Calculated properties

Br8Mg3Tl2 (C2/m) by HSE06 → calculated VBM–CBM gap 4.61 eV
LiZnP (P63/mmc), (0001) surface by r²SCAN → surface formation energy 0.34 J m⁻²
IrNiW2 (P4/mmm) by r²SCAN → volume per atom 14.1 Å^3/atom
Ba2Se3Zn(101) slab (Pnma), terminated by Ba over 2 Se and Se, from the bulk band edges by r2SCAN+rVV10 → surface ionization energy 3.60 eV
orthorhombic BaCu2S2(100) slab, terminated by Ba over S by r²SCAN → surface formation energy 0.69 J m⁻²
AlO3Y (R-3c) by r²SCAN → calculated minimum direct band gap 5.717 eV
Au5GeSn (P4/mmm) by r²SCAN → volume-normalized absorption cross section of a small nanosphere in water (400–700 nm) 15 μm²/μm³, volume-normalized absorption cross section of a small nanosphere in water (700–1350 nm) 3.5 μm²/μm³
BaF2(111)/RbF(100) junction by r2SCAN+rVV10 → work per unit area to separate the interface into two free surfaces 0.409 J m⁻², minimum atom–atom distance between film and substrate 2.69 Å, potential step due to the interface dipole 0.962 eV